Computed values

| Crystal | Symmetry | Method | Remark | Lattice thermal conductivity anisotropy κ_max/κ_min at room temperature (r2SCAN+U, BTE) | Minimum over directions of the lattice thermal conductivity κ_l at room temperature from Boltzmann transport using r2SCAN with a Hubbard U correction [W/m·K] | Average lattice thermal conductivity at room temperature (r2SCAN+U) [W/m·K] |
|---|---|---|---|---|---|---|
| Fe4O3F5 | No. 63 | Boltzmann equation in r2SCAN+U | without scattering by spins | 1.41 | 5.86 | 6.88 |